{"compound": "orthorhombic CrMgS₄Sc", "space_group": "Imma", "method": "r2SCAN", "unit cell volume [Å³]": 566.4, "number of atoms in the cell": 28, "volume per atom [Å³]": 20.23}
{"compound": "LaIr2Al3", "space_group": "Cmcm", "method": "r2SCAN+D3(BJ)-ATM", "volume of the conventional unit cell (Z = 4) [Å³]": 438.7}
{"compound": "orthorhombic Cs₃O₂PS₂", "space_group": "Imm2", "method": "r2SCAN", "conventional cell volume [Å³]": 487.2, "number of formula units Z": 2}
{"compound": "monoclinic HfO₄Sn", "space_group": "C2/m", "method": "BEEF-vdW", "volume of the conventional unit cell [Å³]": 180.3, "number of atoms in the cell": 12}
{"compound": "CoAl2", "space_group": "Cmmm", "method": "LDA", "volume of the conventional unit cell (Z = 4) [Å³]": 146.8, "volume per atom [Å³]": 12.23}
{"compound": "monoclinic AgGeO₅Sn", "space_group": "C2/c", "method": "r2SCAN", "volume of the unit cell [Å³]": 403.2, "number of atoms in the cell": 32}
{"compound": "SrCdP2O7", "space_group": "P21/c", "method": "r2SCAN", "cell volume (44 atoms) [Å³]": 602.4}
{"compound": "rhombohedral C₃PTa₄", "space_group": "R3̄m", "method": "HSE06", "volume of the conventional unit cell (hexagonal axes, Z = 3) [Å³]": 293.4, "volume per atom [Å³]": 12.23}
{"compound": "NiCu", "space_group": "Cmmm", "method": "PBEsol", "unit cell volume [Å³]": 43.40, "number of formula units Z": 2, "volume per atom [Å³]": 10.85}
{"compound": "Al4TaNb3O16", "space_group": "Immm", "method": "r2SCAN", "unit cell volume (48 atoms) [Å³]": 494.9}
{"compound": "wurtzite CdTe", "space_group": "P6₃mc", "method": "Stillinger-Weber (force field)", "unit cell volume (4 atoms) [Å³]": 135.9}
{"compound": "orthorhombic Co₅Mo₂Ru", "space_group": "Amm2", "method": "PBEsol", "unit cell volume (16 atoms) [Å³]": 185.1}
{"compound": "rhombohedral Mg₂Nb₂O₈Sr", "space_group": "R3m", "method": "r2SCAN-L", "volume of the unit cell (hexagonal axes, 39 atoms) [Å³]": 541.1}
{"compound": "trigonal CaI₃Mg₂Sb", "space_group": "P3̄m1", "method": "r2SCAN", "cell volume V (Z = 2) [Å³]": 500.8}
{"compound": "monoclinic Al₂As₂GaInSb₂", "space_group": "Cm", "method": "r2SCAN", "unit cell volume [Å³]": 436.3, "number of formula units Z": 2, "volume per atom [Å³]": 27.27}
{"compound": "orthorhombic Fe₄Pd", "space_group": "Fmmm", "method": "r2SCAN", "volume of the unit cell [Å³]": 253.2, "number of formula units Z": 4}
{"compound": "orthorhombic Co₂HMnO₆", "space_group": "Pmn2₁", "method": "r2SCAN", "unit-cell volume (Z = 2) [Å³]": 160.2, "volume per atom [Å³]": 8.010}
{"compound": "ZnCo3S4", "space_group": "P3m1", "method": "r2SCAN", "volume of the conventional unit cell [Å³]": 148.1, "number of atoms in the cell": 8}
{"compound": "cubic Co₃Sb₄U₃", "space_group": "I4̄3d", "method": "r2SCAN", "unit cell volume (40 atoms) [Å³]": 825.6}
{"compound": "tetragonal Cu₁₀Ir₇Ta₃", "space_group": "P4/mmm", "method": "PBE", "cell volume [Å³]": 273.8, "number of formula units Z": 1}
{"compound": "orthorhombic Al₂Co₂La₅Sn", "space_group": "Cmcm", "method": "PBE", "unit cell volume (Z = 4) [Å³]": 1053, "volume per atom [Å³]": 26.33}
{"compound": "tetragonal B₇NSb₆", "space_group": "I4̄m2", "method": "PET-OMat-S (machine-learned potential)", "unit cell volume (28 atoms) [Å³]": 461.0}
{"compound": "Ag6InSn", "space_group": "Fm-3m", "method": "GAM", "unit cell volume [Å³]": 648.5, "number of formula units Z": 4}
{"compound": "tetragonal GeHf₂", "space_group": "I4/mcm", "method": "optB88-vdW", "unit-cell volume (12 atoms) [Å³]": 233.1, "volume per atom [Å³]": 19.43}
{"compound": "monoclinic Al₂NbO₈Ta", "space_group": "Cm", "method": "PBE", "conventional cell volume [Å³]": 294.5, "number of formula units Z": 2, "volume per atom [Å³]": 12.27}
{"compound": "Ti3B2", "space_group": "Pnnm", "method": "r2SCAN", "unit cell volume (20 atoms) [Å³]": 240.6, "volume per atom [Å³]": 12.03}
{"compound": "tetragonal AuMoTi₂", "space_group": "P4/mmm", "method": "PET-MAD-S 1.6 (machine-learned potential)", "conventional cell volume [Å³]": 64.84, "number of formula units Z": 1}
{"compound": "ZrCu3", "space_group": "P63/mmc", "method": "PBEsol", "unit cell volume (Z = 2) [Å³]": 113.5}
{"compound": "tetragonal C₂TiZr", "space_group": "P4/mmm", "method": "PBE", "conventional cell volume [Å³]": 46.77, "number of formula units Z": 1}
{"compound": "LaAg3P2S8", "space_group": "C2/c", "method": "r2SCAN", "volume of the conventional unit cell [Å³]": 1297, "number of atoms in the cell": 56}
{"compound": "tetragonal AlCu₂InSe₄", "space_group": "I4̄", "method": "PBEsol", "volume of the conventional unit cell [Å³]": 363.0, "number of formula units Z": 2}
{"compound": "LaPS", "space_group": "Pnma", "method": "r2SCAN+rVV10", "unit cell volume [Å³]": 553.4, "number of formula units Z": 8}